Calculated properties

Formula  Symmetry  Case  Theory  Result
NiCo  P4/nmm  double counting: fixed, kelvin: 600  PBEsol+DMFT at 600 K with a fixed double counting, paramagnetic  paramagnet's gap by DMFT 0.0 eV; mass enhancement by DMFT 2.3; electronic heat capacity coefficient γ by DMFT, per formula unit 37.4 mJ/(mol K²); paramagnet's largest lasting local moment along one axis by DMFT 1.0 μB; largest instantaneous local moment along one axis by DMFT 1.69 μB
Pt₂Fe₄Y  P4₂/mnm  double counting: fixed, kelvin: 600  PBEsol+DMFT at 600 K with a fixed double counting, paramagnetic  paramagnet's gap by DMFT 0.0 eV; paramagnet's largest lasting local moment along one axis by DMFT 2.4 μB; largest instantaneous local moment along one axis by DMFT 2.68 μB